La-Co-Cu compound La₂CoCu (space group #38)
functional: r2SCAN meta-GGA
abs(C_Q) for Cu: 30.6 MHz
highest NQR transition frequency for Cu: 16.2 MHz

ZnGaON (space group #26)
functional: r2SCAN meta-GGA
abs(C_Q) for Ga: 44.2 MHz
highest NQR transition frequency for Ga: 22.7 MHz
electric field gradient V_zz at O: -3.26 ×10²¹ V/m²
EFG asymmetry parameter η at the O site: 0.68
abs(C_Q) for O: 2.02 MHz
highest NQR transition frequency for O: 0.563 MHz

LaTiAsO2 (space group Cmcm)
functional: r2SCAN meta-GGA
abs(C_Q) for Ti: 86.9 MHz
highest NQR transition frequency for Ti: 18.6 MHz
electric field gradient V_zz at As: -16.0 ×10²¹ V/m²
EFG asymmetry parameter η at the As site: 0.18
abs(C_Q) for As: 121 MHz
highest NQR transition frequency for As: 60.6 MHz

Sc-Ni-Ru-Ga compound Sc₃NiRu₂Ga₃ (space group #189)
functional: r2SCAN meta-GGA
abs(C_Q) for Ni: 17.6 MHz
highest NQR transition frequency for Ni: 8.82 MHz
electric field gradient V_zz at Ru: 4.94 ×10²¹ V/m²
EFG asymmetry parameter η at the Ru site: 0.00
abs(C_Q) for Ru: 55.0 MHz
highest NQR transition frequency for Ru: 16.5 MHz

samarium manganese aluminum sulfide (Sm₃MnAlS₇) (space group #173)
functional: r2SCAN meta-GGA
abs(C_Q) for Al: 0.977 MHz
highest NQR transition frequency for Al: 0.293 MHz

EuMo₂Ge₂N (space group #123)
functional: r2SCAN meta-GGA
abs(C_Q) for Mo: 6.39 MHz
highest NQR transition frequency for Mo: 1.91 MHz
electric field gradient V_zz at Ge: 3.49 ×10²¹ V/m²
EFG asymmetry parameter η at the Ge site: 0.00
abs(C_Q) for Ge: 16.6 MHz
highest NQR transition frequency for Ge: 2.76 MHz

rubidium copper sulfide (RbCuS₄) (space group #19)
functional: r2SCAN meta-GGA
abs(C_Q) for Cu: 14.9 MHz
highest NQR transition frequency for Cu: 7.75 MHz

Mg-Ni-Cu compound Mg₄NiCu (space group #124)
functional: r2SCAN meta-GGA
abs(C_Q) for Ni: 18.7 MHz
highest NQR transition frequency for Ni: 9.34 MHz
electric field gradient V_zz at Cu: -3.89 ×10²¹ V/m²
EFG asymmetry parameter η at the Cu site: 0.00
abs(C_Q) for Cu: 20.7 MHz
highest NQR transition frequency for Cu: 10.3 MHz

HgGaAlSe2S2 (space group C2)
functional: r²SCAN+rVV10
abs(C_Q) for S: 13.8 MHz
highest NQR transition frequency for S: 7.23 MHz

C₁₄H₂₆CuO₂₀S₂ (space group #2)
functional: r²SCAN+rVV10
abs(C_Q) for S: 4.35 MHz
highest NQR transition frequency for S: 2.18 MHz

TlGeRuO6 (space group P312)
functional: r2SCAN meta-GGA
abs(C_Q) for O: 5.27 MHz
highest NQR transition frequency for O: 1.57 MHz

Sc-Mg-Ga compound Sc₅MgGa₃ (space group #193)
functional: r2SCAN meta-GGA
abs(C_Q) for Ga: 15.6 MHz
highest NQR transition frequency for Ga: 7.89 MHz

barium platinum gallium silicide (BaPt₃GaSi) (space group #63)
functional: r2SCAN meta-GGA
abs(C_Q) for Ga: 29.3 MHz
highest NQR transition frequency for Ga: 15.9 MHz
electric field gradient V_zz at Si: -2.28 ×10²¹ V/m²
EFG asymmetry parameter η at the Si site: 0.70

cesium potassium gold oxide (Cs₂K₂Au₂O) (space group #12)
functional: r2SCAN meta-GGA
abs(C_Q) for K: 7.84 MHz
highest NQR transition frequency for K: 3.92 MHz
electric field gradient V_zz at O: -0.162 ×10²¹ V/m²
abs(C_Q) for O: 0.100 MHz
highest NQR transition frequency for O: 0.030 MHz

Sc-V compound ScV₂ (space group #139)
functional: r2SCAN meta-GGA
abs(C_Q) for V: 4.17 MHz
highest NQR transition frequency for V: 0.893 MHz

V4SnC2As (space group P-6m2)
functional: r2SCAN meta-GGA
abs(C_Q) for As: 77.2 MHz
highest NQR transition frequency for As: 38.6 MHz